Computed values

At the vdW-DF-cx level, K2Be2PAs (P-6m2) shows a cell volume of 129.1 Å³ and a number of formula units Z of 1.
According to PBEsol, Cd5S2Se2Te (I-4m2, no. 119) has a cell volume of 557.9 Å³ and a number of formula units Z of 2.